At the DFT (PBE) level, MnCoBi2Sb2 [Pm] shows a volume of the unit cell of 138.6 Å³, a number of atoms in the cell of 6 and a volume per atom of 23.10 Å³. According to DFT (PBE), NaCl-type barium selenide has a cell volume V (8 atoms) of 297.5 Å³. According to HSEsol, Ni5Pt3Si4 [I-42m] has a conventional cell volume (24 atoms) of 313.1 Å³ and a volume per atom of 13.05 Å³. At the PBEsol+D3 level, MgGeP2 [I-42d] shows a cell volume V (Z = 4) of 344.6 Å³. According to r2SCAN meta-GGA, Cu12Fe17RuO40 [C2/m] has a unit cell volume of 1466 Å³ and a number of atoms in the cell of 140. According to r2SCAN meta-GGA, Nb4CuGe3 [I4/mcm] has a cell volume V (32 atoms) of 508.5 Å³. At the PET-OMAD-S (machine-learned potential) level, RbLiZnSe2 [I-4m2] shows a conventional cell volume (Z = 2) of 235.6 Å³. At the r2SCAN+rVV10 level, CsMgAuSe2 [Cmme] shows a unit-cell volume (Z = 4) of 583.2 Å³.